| Crystal | Symmetry | Case | Functional | Remark | Result |
|---|---|---|---|---|---|
| LaAgSi | I41md | - | r2SCAN+SOC | - | formation enthalpy -0.58 eV atom⁻¹ |
| perovskite CaZrS3 | Pnma | - | DFT (r2SCAN) | - | electron Fröhlich parameter α_e 1.40; electron polaron binding energy 56 meV; electron-polaron mass m_pol 0.67 m₀; Fröhlich electron-phonon coupling parameter for holes 1.35; E_b (hole polaron) 54 meV; polaron mass for holes 0.58 m₀ |
| Ba2AgZn3In4 | P-4m2 | - | DFT (r2SCAN) | - | spectral width of the indefinite-permittivity range 0.00 eV; mean interband ε″ (800–2500 nm) 28 |
| Y3BeCrS7 | P63 | - | hybrid DFT (HSE06) | - | high-frequency dielectric constant ε_∞ 6.57; real part of the refractive index 2.56; linear birefringence 0.094; sub-bandgap reflectance 0.193; electronic polarizability 37.2 Å³ per formula unit |
| Sc3Ru2Rh | P4/mmm | - | DFT (r2SCAN) | metallic, and in good metals electrons carry most of the heat | ratio of bulk modulus to shear modulus 2.45; longitudinal acoustic velocity 5.59 km s⁻¹; sound velocity v_T (shear mode) 2.88 km s⁻¹; Debye velocity 3.22 km s⁻¹; θ_D 378 K; minimum phonon thermal conductivity 0.98 W/(m·K) |
| ZrNiGe2 | P4/nmm | - | DFT (r2SCAN) | - | bare intraband plasma frequency ħω_p 4.01 eV; minimum principal-axis bare plasma energy ħω_p,min 3.51 eV; lowest plasmon energy ħω_pl 18.47 eV; total solar absorptance of an opaque surface 41 %; T_vis of a 10 nm film 23 %; spectral width of the indefinite-permittivity range 0.00 eV |
| LiPu(HF2)2F2 | P21/c | - | DFT (r2SCAN) | - | magnetic moment per atom 0.50 μ_B/atom |
| Ba2Fe(BO3)2 | P-1 | at a temperature of 600 K | r2SCAN+U | - | 50% thermal conductivity accumulation frequency at 100 nm grain size 61 cm⁻¹; 90% thermal conductivity accumulation frequency at 100 nm grain size 334 cm⁻¹ |
| Tl5Nb2S4Br9 | Immm | - | r2SCAN+rVV10 | - | atomic volume 28.6 Å3/atom |
| Y6CuAg5 | Immm | - | DFT (r2SCAN) | - | formation enthalpy -0.30 eV atom⁻¹ |
| Ta3RhPt2 | P4/mmm | - | HISS+SOC | - | calculated bandgap 0.00 eV |
| VW4Mo2 | P-1 | - | DFT (r2SCAN) | - | C24 -0.8 GPa; C25 -17.5 GPa; C26 11.1 GPa; C34 -0.8 GPa; C35 17.8 GPa; C36 -11.8 GPa |
| manganese monogermanide (MnGe) | P213 | (201) surface | DFT (r2SCAN) | - | γ_surf 1.04 J m⁻² |
| Ti4Te5 | P-1 | - | r2SCAN+rVV10 | the magnetic order is undecided | magnetic moment per atom 0.44 μ_B/atom |
| Rb2TeCl4Br2 | I4/mmm | - | GLLB-SC | - | directional harmonic mean hole mass ⟨1/m_h*⟩⁻¹ 1.546 m₀ |
| Ca4NiO6 | R-3c | oxygen-site fluorine (F_O), chemical potentials set by the host's decomposition products | r2SCAN with HSE06 band edges | further charges may be stable | energy of defect formation with the Fermi level at the gap centre 0.71 eV |